Simulation summary

We ran r2SCAN on SrYAgF6 (P-31c) and found that its effective mass of conduction electrons within the a–b plane is 0.63 m₀ and its m_e* along c is 0.69 m₀.